Computed values

Crystal & Space group & System & Functional & Result \\
\hline
MoP & P-6m2 & - & PET-OMAD-S (machine-learned potential) & α$_{V}$/3 (300 K) 6.396 10⁻⁶/K; Grüneisen constant γ at room temperature 1.622; heat capacity at room temperature under constant pressure 42.70 J/(mol K); S at 298.15 K 42.06 J/(mol K) \\
tetragonal Ca$_{5}$Ag$_{4}$Au & P4/mmm & - & r²SCAN & energy above the convex hull 31 meV atom⁻¹; E$_{coh}$ 2.92 eV per atom; electronic DOS g(E$_{F}$) 0.76 per eV per atom; bare Sommerfeld coefficient 18.0 mJ/(mol K²); ρ 5.57 g/cm³; formation energy per atom including spin-orbit coupling -0.390 eV per atom \\
YPd2Si & Pnma & - & r²SCAN & energy above the convex hull 0.0 meV atom⁻¹; E$_{coh}$ 5.25 eV per atom; electronic DOS g(E$_{F}$) 0.36 per eV per atom; bare Sommerfeld coefficient 3.36 mJ/(mol K²); ρ 7.82 g/cm³ \\
tetragonal Ti$_{2}$CoAl$_{5}$ & P4/mmm & at a pressure of 4.5 GPa & PBEsol+DMFT & electronic heat capacity coefficient 19.360 mJ/(mol K²) \\
monoclinic Ca$_{2}$MgTeO$_{6}$ & P2$_{1}$/c & - & r²SCAN & S$_{vib}$(50 K) 7 J/(mol K); S$_{vib}$(100 K) 36 J/(mol K); S$_{vib}$(200 K) 111 J/(mol K); S$_{vib}$(298 K) 178 J/(mol K); S$_{vib}$(600 K) 327 J/(mol K); S$_{vib}$(1000 K) 449 J/(mol K) \\
hexagonal Hf$_{3}$Zr$_{3}$RhSb$_{2}$ & P$\bar{6}$2m & - & r²SCAN & energy above the convex hull 0.0 meV atom⁻¹; E$_{coh}$ 5.91 eV per atom; electronic DOS g(E$_{F}$) 0.62 per eV per atom; bare Sommerfeld coefficient 13.05 mJ/(mol K²); ρ 9.96 g/cm³; formation energy per atom including spin-orbit coupling -0.723 eV per atom \\
rhombohedral MgLa$_{2}$NbO$_{6}$(11$\bar{2}$0) surface & R$\bar{3}$ & 8.6 Å thin film & PBEsol+DMFT & electronic heat capacity coefficient 22.47 mJ/(mol K²) \\
tetragonal Hf$_{2}$Ti$_{2}$BiSb & I4mm & - & PBEsol+DMFT & electronic heat capacity coefficient 12.282 mJ/(mol K²) \\